Computed values

[DFT (r2SCAN)] AgCuTiSe3 (P21/m, monoclinic): EFG Vzz (Ti) = 1.30 ×10²¹ V/m², asymmetry parameter of the electric field gradient at Ti = 0.81, magnitude of e²qQ/h at the Ti site = 7.74 MHz, highest nuclear quadrupole resonance frequency of titanium = 1.54 MHz
[r2SCAN shifted to the HSE06 gap] Fr3(B12H12)Br (R-3m, rhombohedral): long-wavelength refractive index = 1.77, high-frequency dielectric constant = 3.13, index of refraction n for 589 nm light = 1.80, birefringence Δn at long wavelengths = 0.003, birefringence (λ = 589 nm) = 0.004, V-number = 42